Calculated properties

Within r²SCAN+DMFT at 600 K with a fixed double counting, TiW3Mn4 in P-4m2 (double counting: fixed, bands: r2scan, kelvin: 600) is found to have a percentage of magnetic-ion-derived states at the poorer edge of the DMFT gap Eg, reported as 0 if Eg is zero or set by a wide band of 0.00 %. Free holes in orthorhombic BaGa2Se4 in Cccm was studied in HSE06 + SOC, where its Seebeck coefficient at 600 K and a carrier concentration of 1e+18 cm⁻³ equals 642 uV/K, its Seebeck coefficient at 600 K and a carrier concentration of 1e+19 cm⁻³ equals 445 uV/K, its Seebeck coefficient at 600 K and a carrier concentration of 1e+20 cm⁻³ equals 258 uV/K and its Seebeck coefficient at 600 K and a carrier concentration of 1e+21 cm⁻³ equals 99 uV/K. Within DFT-r2SCAN, Sr3Cu3Zn in Cmcm is found to have a volume per atom of 25 Å³ per atom. tetragonal BaGaIrMg2 in P4/mmm was studied in DFT-r2SCAN, where its elastic tensor component C11 equals 150 GPa, its elastic tensor component C12 equals 6.7 GPa, its elastic tensor component C13 equals 10.5 GPa, its elastic tensor component C33 equals 207 GPa, its elastic tensor component C44 equals 16.2 GPa and its elastic tensor component C66 equals 14.1 GPa. orthorhombic LaPdSn3 in Cmmm was studied in DFT-r2SCAN, where its CIE 1976 lightness equals 78, its redness (a*) equals 2, its color parameter b* equals 3 and its C* value in CIELAB color space equals 3. orthorhombic GeRu3Ti2 in Cmmm was studied in DFT-r2SCAN (remark: metallic, and in good metals electrons carry most of the heat), where its K/G equals 1.91, its longitudinal sound velocity vL equals 6.60 km/s, its transverse wave speed cT equals 3.66 km/s, its average speed of sound equals 4.08 km/s, its ΘD equals 504 K and its κph,min equals 1.3 W/(m·K). Within r²SCAN with HSE06's shift, amorphous silicon-nitrogen (81 at.% Si and 19 at.% N, density 2.289 g/cm³) (remark: a learned potential made the glass; this method failed a lab check: refractive index) is found to have a refractive index n at λ = 633 nm of 3.817. Within HSE06 + SOC, monoclinic CdCu2S3SeSn in Cm is found to have an intrinsic Seebeck coefficient at 600 K with DOS scattering of -798 uV/K and an intrinsic Seebeck coefficient at 900 K with DOS scattering of -522 uV/K.